Calculated properties

## ScHf4TaGe4 (P4/m)
DFT (r2SCAN) results
magnitude of the spin contribution to the scandium magnetic moment in the presence of SOC: 0.12 μB
total spin magnetic moment with spin-orbit coupling: 0.56 μB per formula unit

## TlAgPu2Cl8 (P2/m)
r²SCAN+rVV10 results
magnitude of the spin contribution to the plutonium magnetic moment in the presence of SOC: 4.52 μB

## AcNiH4 (P21/m)
DFT (r2SCAN) results
magnitude of the spin contribution to the nickel magnetic moment in the presence of SOC: 0.39 μB

## Sr4CrTa3O12 (Im-3m)
r²SCAN+U results
magnitude of the spin contribution to the chromium magnetic moment in the presence of SOC: 2.27 μB
magnitude of the spin contribution to the tantalum magnetic moment in the presence of SOC: 0.21 μB
total spin magnetic moment with spin-orbit coupling: 1.11 μB per formula unit

## RbTl2CrBr6 (R-3)
r²SCAN+U+rVV10 results
magnitude of the spin contribution to the chromium magnetic moment in the presence of SOC: 2.90 μB
total spin magnetic moment with spin-orbit coupling: 3.00 μB per formula unit

## Fr3CoF6 (P-1)
r²SCAN+U results
magnitude of the spin contribution to the cobalt magnetic moment in the presence of SOC: 3.15 μB

## CuPuF5 (C2/c)
DFT (r2SCAN) results
magnitude of the spin contribution to the copper magnetic moment in the presence of SOC: 0.52 μB
magnitude of the spin contribution to the plutonium magnetic moment in the presence of SOC: 3.89 μB
total spin magnetic moment with spin-orbit coupling: 3.86 μB per formula unit

## Sr3NpO6 (R-3)
DFT (r2SCAN) results
magnitude of the spin contribution to the neptunium magnetic moment in the presence of SOC: 0.95 μB

## MnSn3Br6Cl2 (C2/m)
r²SCAN+U+rVV10 results
magnitude of the spin contribution to the manganese magnetic moment in the presence of SOC: 4.56 μB

## BiNiIn2S6 (P21/m)
r²SCAN+rVV10 results
magnitude of the spin contribution to the nickel magnetic moment in the presence of SOC: 0.55 μB

## LaCe2UO8 (Pmmm)
r²SCAN+U results
magnitude of the spin contribution to the uranium magnetic moment in the presence of SOC: 0.78 μB

## Ca4CeNp3N8 (R-3m)
DFT (r2SCAN) results
magnitude of the spin contribution to the cerium magnetic moment in the presence of SOC: 0.28 μB
magnitude of the spin contribution to the neptunium magnetic moment in the presence of SOC: 2.44 μB
total spin magnetic moment with spin-orbit coupling: 8.57 μB per formula unit

## La2CuPtO6 (C2/m)
r²SCAN+U results
magnitude of the spin contribution to the copper magnetic moment in the presence of SOC: 0.68 μB

## Ti4Au3Sn2 (C2/m)
DFT (r2SCAN) results
magnitude of the spin contribution to the titanium magnetic moment in the presence of SOC: 1.02 μB

## LiCmTe2 (R-3m)
r²SCAN+rVV10 results
absolute local spin moment on curium including SOC: 6.67 μB

## RbLuMnTe3 (Cmcm)
r²SCAN+rVV10 results
magnitude of the spin contribution to the manganese magnetic moment in the presence of SOC: 4.23 μB

## Fe2CoIr5 (I4/mmm)
DFT (r2SCAN) results
magnitude of the spin contribution to the iron magnetic moment in the presence of SOC: 3.13 μB
magnitude of the spin contribution to the cobalt magnetic moment in the presence of SOC: 2.02 μB

## CsHg2Np3Cl12 (C2/m)
r²SCAN+U results
magnitude of the spin contribution to the mercury magnetic moment in the presence of SOC: 0.14 μB
total spin magnetic moment with spin-orbit coupling: 9.63 μB per formula unit

## Rb4SrPu3O12 (Im-3m)
r²SCAN+U results
magnitude of the spin contribution to the plutonium magnetic moment in the presence of SOC: 1.77 μB
total spin magnetic moment with spin-orbit coupling: 5.65 μB per formula unit

## TaNb2WTe8 (Imm2)
r²SCAN+rVV10 results
magnitude of the spin contribution to the tantalum magnetic moment in the presence of SOC: 0.14 μB
magnitude of the spin contribution to the tungsten magnetic moment in the presence of SOC: 0.18 μB

## HfTiAuIn (P4mm)
DFT (r2SCAN) results
magnitude of the spin contribution to the titanium magnetic moment in the presence of SOC: 0.79 μB
total spin magnetic moment with spin-orbit coupling: 0.91 μB per formula unit

## Ni7Pt5 (C2/m)
DFT (r2SCAN) results
magnitude of the spin contribution to the platinum magnetic moment in the presence of SOC: 0.28 μB
total spin magnetic moment with spin-orbit coupling: 7.19 μB per formula unit

## Mg2CdPuO6 (R3)
r²SCAN+U results
magnitude of the spin contribution to the plutonium magnetic moment in the presence of SOC: 2.03 μB
total spin magnetic moment with spin-orbit coupling: 1.93 μB per formula unit

## Li2PbNiO4 (Imma)
r²SCAN+U results
magnitude of the spin contribution to the nickel magnetic moment in the presence of SOC: 1.70 μB